DFT results

| compound | theory | remark | result |
|---|---|---|---|
| cubic Ba2MgWO6(110)/zinc-blende BeTe(110) interface | r2SCAN+rVV10 | - | work of separation 0.82 J/m2; shortest nearest-neighbour distance across the interface 1.55 angstrom; potential step due to the interface dipole -1.79 eV |
| tetragonal ZnF2(101)/orthorhombic Ca2SnO4(010) interface, coincidence cell 2 | r2SCAN+rVV10 | - | work of separation 1.82 J/m2; shortest nearest-neighbour distance across the interface 1.84 angstrom; potential step due to the interface dipole 1.98 eV |
| tetragonal YB4(100)/monoclinic In6S7(101) interface | r2SCAN+rVV10 | this method failed a lab check: work of separation | work of separation 1.78 J/m2 |
| interface between Mo(110) and rock salt-type TaC(110) | r2SCAN+rVV10 | - | work of separation 5.20 J/m2; adhesion work (no more than twice the surface energy of the metal) 5.20 J/m2; θc 57.1 degrees; film–substrate separation 1.97 angstrom |
| Heusler Co2FeGa(110)/tetragonal MgSiAs2(101) interface | r2SCAN+rVV10 | this method failed a lab check: work of separation | work of separation 2.01 J/m2 |
| trigonal HfS2(0001)/cubic HfO2(111) interface | r2SCAN+rVV10 | - | work of separation 0.443 J/m2; shortest nearest-neighbour distance across the interface 3.27 angstrom; potential step due to the interface dipole -0.590 eV |
| fcc Cu(110)/hexagonal CdSe(11-20) interface | r2SCAN+rVV10 | this method failed a lab check: work of separation | work of separation 1.36 J/m2 |
| Pbcn FeAl3Si2(001) on I4/mmm In(110) | r2SCAN+rVV10 | - | work of separation 1.78 J/m2; shortest nearest-neighbour distance across the interface 2.67 angstrom; work function of the film minus that of the substrate 0.60 eV |
| P21 HfZrO4(001) [ferroelectric hafnia (100)] on R-3c AlF3(01-12) | r2SCAN+rVV10 | - | work of separation 1.84 J/m2; shortest nearest-neighbour distance across the interface 1.83 angstrom; potential step due to the interface dipole -1.57 eV |
| hexagonal BeO(10-10)/rhombohedral CuAlO2(11-20) interface | r2SCAN+rVV10 | - | work of separation 0.89 J/m2; shortest nearest-neighbour distance across the interface 1.68 angstrom; potential step due to the interface dipole -0.24 eV |
| R-3m Sb2Te3(0001) on P-3m1 Tm2O2S(0001) | r2SCAN+rVV10 | - | work of separation 0.322 J/m2; shortest nearest-neighbour distance across the interface 3.29 angstrom; potential step due to the interface dipole -0.0166 eV |
| hexagonal Hf(0001)/WC-type MoP(0001) interface | r2SCAN+rVV10 | - | work of separation 5.94 J/m2; shortest nearest-neighbour distance across the interface 2.64 angstrom; work function of the film minus that of the substrate -1.21 eV |
| cubic AlP(110)/cubic Ho2O3(110) interface | r2SCAN+rVV10 | - | work of separation 2.12 J/m2; shortest nearest-neighbour distance across the interface 1.79 angstrom; potential step due to the interface dipole 3.21 eV |
| F-43m YPtSb(110) on P21/m TiS3(10-1) | r2SCAN+rVV10 | - | work of separation 1.31 J/m2; shortest nearest-neighbour distance across the interface 2.45 angstrom; potential step due to the interface dipole -1.03 eV |
| cubic KMgF3(110)/tetragonal ZnCN2(110) interface | r2SCAN+rVV10 | - | work of separation 0.62 J/m2; shortest nearest-neighbour distance across the interface 2.03 angstrom; potential step due to the interface dipole -0.95 eV |
| interface between Pt(111) and paratellurite-type TeO2(101) | r2SCAN+rVV10 | this method failed a lab check: a work of adhesion's change between two substrates | work of separation 0.920 J/m2; adhesion work (no more than twice the surface energy of the metal) 0.921 J/m2; θc 124 degrees |